Calculated properties

With r²SCAN+rVV10, we obtain for orthorhombic RuSb<sub>2</sub>Te in Immm a sunlight absorbed by an opaque piece of 52 %, a daylight through a 10 nm film of 19 %, a width of hyperbolic range of 0.00 eV and a mean interband ε2 from 800 to 2500 nm of 8.4.
Calculations on rhombohedral Sr<sub>4</sub>Se<sub>3</sub> in R-3m with r²SCAN+rVV10 yield a sunlight absorbed by an opaque piece of 79 %, a daylight through a 10 nm film of 76 %, a width of hyperbolic range of 0.00 eV and a mean interband ε2 from 800 to 2500 nm of 5.1.
Calculations on trigonal K<sub>2</sub>LiMnCl<sub>6</sub> in P-3m1 with r²SCAN+U+rVV10 yield a sunlight absorbed by an opaque piece of 85 %, a daylight through a 10 nm film of 96 %, a width of hyperbolic range of 0.52 eV and a mean interband ε2 from 800 to 2500 nm of 0.91.
Calculations on tetragonal Sr<sub>2</sub>Sb in I4/mmm with r²SCAN+rVV10 yield a sunlight absorbed by an opaque piece of 70 %, a daylight through a 10 nm film of 56 %, a width of hyperbolic range of 0.13 eV and a mean interband ε2 from 800 to 2500 nm of 3.2.
Calculations on trigonal CaAl<sub>2</sub>Si<sub>2</sub> in P-3m1 with r2SCAN meta-GGA yield a sunlight absorbed by an opaque piece of 57 %, a daylight through a 10 nm film of 25 %, a width of hyperbolic range of 0.02 eV and a mean interband ε2 from 800 to 2500 nm of 1.3.